Computed values

We ran MACE-MPA-0 (machine-learned potential) on Sn3Ti3ZrHf2 [Amm2] and found that its unit cell volume (Z = 2) is 369.6 Å³ and its volume per atom is 20.53 Å³. We ran r2SCAN+rVV10 on PtSi2As4 [P-3] and found that its unit cell volume (28 atoms) is 588.0 Å³. When Al2Ga2PAs3 [Fmm2] is calculated with r2SCAN+D4, the unit cell volume is 702.4 Å³ and the number of formula units Z is 4. We ran r2SCAN+U on Ti5Fe5RbF36 [P2/m] and found that its unit cell volume is 718.2 Å³ and its number of atoms in the cell is 47. We ran DFT (r2SCAN) on Rh5Tc [P4/mmm] and found that its unit cell volume (6 atoms) is 82.68 Å³. When CrAuS2 [R3m] is calculated with DFT-PBE, the unit cell volume (hexagonal axes, Z = 3) is 218.6 Å³. We ran DFT-PBEsol on Ni2Ge [P63/mmc] and found that its unit cell volume (Z = 2) is 68.56 Å³. When CaV2O6 [C2/c] is calculated with r2SCAN+D3(BJ), the unit cell volume (Z = 4) is 563.3 Å³ and the volume per atom is 15.65 Å³. When Sc4SnS2 [I41/amd] is calculated with r2SCAN+rVV10, the unit cell volume (28 atoms) is 590.5 Å³ and the volume per atom is 21.09 Å³. We ran MS2 on CuMg2 [Fddd] and found that its unit cell volume (48 atoms) is 848.2 Å³ and its volume per atom is 17.67 Å³. We ran DFT (r2SCAN) on CaYCuS3 [Cmcm] and found that its unit cell volume (Z = 4) is 495.4 Å³. We ran rMS-RPBEl on NiZnMg2 [P4/mmm] and found that its unit cell volume is 63.44 Å³, its number of formula units Z is 1 and its volume per atom is 15.86 Å³. When wurtzite ZnSe [P63mc] is calculated with optB88-vdW, the unit cell volume (4 atoms) is 96.57 Å³. We ran r2SCAN+U+rVV10 on CrK2Cl4 [P21/c] and found that its unit cell volume is 376.2 Å³, its number of atoms in the cell is 14 and its volume per atom is 26.87 Å³. When Hg3PaTe2Cl6 [P21/c] is calculated with r2SCAN+rVV10, the unit cell volume is 736.1 Å³, the number of atoms in the cell is 24 and the volume per atom is 30.67 Å³. We ran DFT (r2SCAN) on ordered In0.5Al0.5P [Pmn21] and found that its unit cell volume is 367.4 Å³ and its number of atoms in the cell is 16. We ran r2SCAN+rVV10 on CuBaSbH [P4/nmm] and found that its unit cell volume (Z = 2) is 175.6 Å³. When ZrW2 [P63/mmc] is calculated with EAM (force field), the unit cell volume (Z = 4) is 222.1 Å³ and the volume per atom is 18.51 Å³. We ran DFT (r2SCAN) on Ba(IO3)2·H2O [C2/c] and found that its unit cell volume is 719.5 Å³, its number of formula units Z is 4 and its volume per atom is 14.99 Å³. When Zr2Ti3N5 [C2/m] is calculated with PET-MAD-S 1.6 (machine-learned potential), the unit cell volume is 213.6 Å³, the number of formula units Z is 2 and the volume per atom is 10.68 Å³. When ZrMoS5 [I4mm] is calculated with DFT-PBEsol, the unit cell volume is 483.7 Å³ and the number of formula units Z is 2. We ran DFT (r2SCAN) on K2B2S3O13 [R32] and found that its unit cell volume (hexagonal axes, 60 atoms) is 868.8 Å³. We ran DFT (r2SCAN) on Sn2ScSr2 [Cmcm] and found that its unit cell volume is 657.4 Å³ and its number of atoms in the cell is 20. When SrGe4Se5 [Immm] is calculated with hybrid DFT (HSE06), the unit cell volume (20 atoms) is 482.8 Å³ and the volume per atom is 24.14 Å³. When Na5N8 [I4/mmm] is calculated with DFT (r2SCAN), the unit cell volume is 366.9 Å³ and the number of atoms in the cell is 26. When Ti2SiBiTe2 [P-4m2] is calculated with HSE06+D3(BJ), the unit cell volume (6 atoms) is 119.0 Å³ and the volume per atom is 19.83 Å³. We ran revTPSS on B2 NiAl [Pm-3m] and found that its unit cell volume (2 atoms) is 23.42 Å³. When ordered Hf1.5Zr1.5C2 [P3m1] is calculated with DFT-PBEsol, the unit cell volume is 151.4 Å³ and the number of atoms in the cell is 10. We ran DFT-PBE on RuSrO3 [Imma] and found that its unit cell volume (20 atoms) is 249.0 Å³ and its volume per atom is 12.45 Å³. We ran DFT (r2SCAN) on ordered Na0.5Li0.5AgSrS2 [Cm] and found that its unit cell volume (20 atoms) is 446.4 Å³. We ran hybrid DFT (HSE06) on NiCoFe [Pnma] (remark: doubtful) and found that its unit cell volume is 145.4 Å³ and its number of atoms in the cell is 12. We ran PET-OMat-S (machine-learned potential) on Mo2Ti [I4/mmm] and found that its unit cell volume is 95.06 Å³ and its number of atoms in the cell is 6.